First-principles data

| Crystal | Space group | Method | Electronic density of states near the Fermi level (within about 0.2 eV) [states/eV per atom] | avg. Fermi velocity vF [10⁵ m/s] | G_Hill [GPa] | VRH Young's modulus [GPa] | Elastic constant C11 [GPa] | Elastic constant C12 [GPa] |
|---|---|---|---|---|---|---|---|---|
| TaNiAl2 | P4/mmm | HISS | 0.291 | 6.114 | 98.64 | 249.6 | 336.1 | 83.03 |